crystal	space group	method	result
tetragonal Zr4SnSi	P4/mcc	r²SCAN	bulk resistivity times mean free path along the axis where the product is largest 33.1 ×10⁻¹⁶ Ω m²
tetragonal ScCu4Si2	P42/mnm	r²SCAN	bulk resistivity times mean free path along the axis where the product is largest 20.9 ×10⁻¹⁶ Ω m²
monoclinic Mn2VTe4	C2/m	r²SCAN	bulk resistivity times mean free path along the axis where the product is largest 59.6 ×10⁻¹⁶ Ω m²; transport spin polarisation 93 %
monoclinic La4Rh2In5	P2/m	r²SCAN	bulk resistivity times mean free path along the axis where the product is largest 28.2 ×10⁻¹⁶ Ω m²
monoclinic Nb4NiRu5	C2/m	r²SCAN	bulk resistivity times mean free path along the axis where the product is largest 30.1 ×10⁻¹⁶ Ω m²
tetragonal SmAlGe	I41md	r²SCAN	bulk resistivity times mean free path along the axis where the product is largest 286 ×10⁻¹⁶ Ω m²
Ca3Zn2In	Cmmm	r²SCAN	bulk resistivity times mean free path along the axis where the product is largest 14.2 ×10⁻¹⁶ Ω m²
tetragonal Ba2In4GaSn3	P-4m2	r²SCAN	bulk resistivity times mean free path along the axis where the product is largest 189 ×10⁻¹⁶ Ω m²
orthorhombic ThAu	Cmcm	r²SCAN	bulk resistivity times mean free path along the axis where the product is largest 24.7 ×10⁻¹⁶ Ω m²; transport spin polarisation -8 %
β-Ta	P-421m	r²SCAN	bulk resistivity times mean free path along the axis where the product is largest 32.6 ×10⁻¹⁶ Ω m²
La2Cu3AuAs4	P-4m2	r²SCAN	bulk resistivity times mean free path along the axis where the product is largest 213 ×10⁻¹⁶ Ω m²
monoclinic SrAg2In3	C2/m	r²SCAN	bulk resistivity times mean free path along the axis where the product is largest 41.2 ×10⁻¹⁶ Ω m²
orthorhombic SrCaMg6	Amm2	r²SCAN	bulk resistivity times mean free path along the axis where the product is largest 17.2 ×10⁻¹⁶ Ω m²
triclinic Sc3Fe2Ge4	P-1	r²SCAN	bulk resistivity times mean free path along the axis where the product is largest 44.3 ×10⁻¹⁶ Ω m²
monoclinic Zr2V4Ge3C3	C2/c	r²SCAN	bulk resistivity times mean free path along the axis where the product is largest 37.0 ×10⁻¹⁶ Ω m²
tetragonal Ca2CuZn	P4/mmm	r²SCAN	bulk resistivity times mean free path along the axis where the product is largest 10.5 ×10⁻¹⁶ Ω m²
Pr2Pd2Cd	P4/mbm	r²SCAN	bulk resistivity times mean free path along the axis where the product is largest 18.9 ×10⁻¹⁶ Ω m²
hexagonal GdPtP	P-6m2	r²SCAN	bulk resistivity times mean free path along the axis where the product is largest 25.0 ×10⁻¹⁶ Ω m²; transport spin polarisation 31 %
tetragonal Cu3CrS4	I-42m	r²SCAN	bulk resistivity times mean free path along the axis where the product is largest 50.4 ×10⁻¹⁶ Ω m²; transport spin polarisation 100 %
Ag5Sb4	I4/mmm	r²SCAN	bulk resistivity times mean free path along the axis where the product is largest 17.9 ×10⁻¹⁶ Ω m²
tetragonal BaCaAl	I4mm	r²SCAN	bulk resistivity times mean free path along the axis where the product is largest 77.8 ×10⁻¹⁶ Ω m²
monoclinic Ag2MnS3	Cc	r²SCAN	bulk resistivity times mean free path along the axis where the product is largest 44.7 ×10⁻¹⁶ Ω m²; transport spin polarisation 100 %
hexagonal Mg2Ni3Ir	P63/mmc	r²SCAN	bulk resistivity times mean free path along the axis where the product is largest 38.0 ×10⁻¹⁶ Ω m²; transport spin polarisation 3 %
NiCu2	C2/m	r²SCAN	bulk resistivity times mean free path along the axis where the product is largest 13.5 ×10⁻¹⁶ Ω m²
tetragonal Ta5Nb4W	P4/mmm	r²SCAN	bulk resistivity times mean free path along the axis where the product is largest 8.19 ×10⁻¹⁶ Ω m²
AgAu3Sn	Cmcm	r²SCAN	bulk resistivity times mean free path along the axis where the product is largest 19.6 ×10⁻¹⁶ Ω m²
rhombohedral HfPtGa6	R-3m	r²SCAN	bulk resistivity times mean free path along the axis where the product is largest 23.9 ×10⁻¹⁶ Ω m²
monoclinic LaRhZn	C2/m	r²SCAN	bulk resistivity times mean free path along the axis where the product is largest 19.5 ×10⁻¹⁶ Ω m²
orthorhombic Pr3Cu4Sn4	Immm	r²SCAN	bulk resistivity times mean free path along the axis where the product is largest 51.7 ×10⁻¹⁶ Ω m²
Pt2Zn3Ge2	P63/mmc	r²SCAN	bulk resistivity times mean free path along the axis where the product is largest 26.6 ×10⁻¹⁶ Ω m²
tetragonal V2Co2Au	P4/mbm	r²SCAN	bulk resistivity times mean free path along the axis where the product is largest 20.7 ×10⁻¹⁶ Ω m²
tetragonal Ba2IrBiN	P4/mmm	r2SCAN+rVV10	bulk resistivity times mean free path along the axis where the product is largest 146 ×10⁻¹⁶ Ω m²